Fe2Se4Sr (I4/m), (001)-plane biaxial strain: +0.8%; r2SCAN (remark: doubtful); energy relative to the unstrained cell 0.551 meV/atom; mean in-plane stress, positive in tension 0.492 GPa
AlAsIn2Sb2 (F222), uniaxial strain ε = +1% along [001]; MACE-MPA-0 (machine-learned potential); energy relative to the unstrained cell 0.499 meV/atom; uniaxial stress, positive in tension 0.630 GPa
Al3As2InSb2 (Cm), +1.6% biaxial (010) strain at constant perpendicular cell length; r²SCAN+D4; energy relative to the unstrained cell 6.225 meV/atom; mean in-plane stress, positive in tension 2.226 GPa
ordered GaP0.2As0.8 (Imm2), (001)-plane biaxial strain: +1.5%; PBEsol; energy relative to the unstrained cell 3.394 meV/atom; mean in-plane stress, positive in tension 1.700 GPa
Ru5RhPt2 (P3m1), +2.25% uniaxial strain along [11-20], other dimensions held; PET-OMAD-S (machine-learned potential); energy relative to the unstrained cell 10.56 meV/atom; uniaxial stress, positive in tension 10.42 GPa
hexagonal La2O3 (P-3m1), -0.75% uniaxial strain along [1-100]; LDA; energy relative to the unstrained cell 0.326 meV/atom; uniaxial stress, positive in tension -0.842 GPa
FeB (P-6m2), +0.75% uniaxial strain along [1-100]; MACE-MPA-0 (machine-learned potential); energy relative to the unstrained cell 0.380 meV/atom; uniaxial stress, positive in tension 1.913 GPa
YLu2TaO7 (Cmcm), +2.25% biaxial strain in the (001) plane; SevenNet-0 (machine-learned potential); energy relative to the unstrained cell 11.18 meV/atom; mean in-plane stress, positive in tension 6.033 GPa
SiO2 (C2), -1.5% uniaxial strain along [100]; r2SCAN; energy relative to the unstrained cell 0.738 meV/atom; uniaxial stress, positive in tension -0.904 GPa
Al2Ni3PdTi2 (P-4m2), [001]–[100] shear strain: +4.5%; PET-OMat-S (machine-learned potential); energy relative to the unstrained cell 6.683 meV/atom; shear stress 3.511 GPa
C2Ge2TaTi3 (Pmm2), uniaxial strain ε = -0.8% along [001]; PBEsol; energy relative to the unstrained cell 0.736 meV/atom; uniaxial stress, positive in tension -1.936 GPa
P2SiZn (Pna2_1), uniaxial strain ε = -1.5% along [100]; MACE-MPA-0 (machine-learned potential); energy relative to the unstrained cell 1.472 meV/atom; uniaxial stress, positive in tension -1.602 GPa